First-principles data

Zn$_{3}$Ta$_{2}$O$_{8}$ (C2/c) by PBEsol → volume of the conventional unit cell (Z = 4) 635.4 Å³
Ag$_{2}$Zn$_{2}$In$_{2}$Te$_{3}$Se$_{3}$ (P1) by PBEsol → volume of the conventional unit cell (12 atoms) 339.8 Å³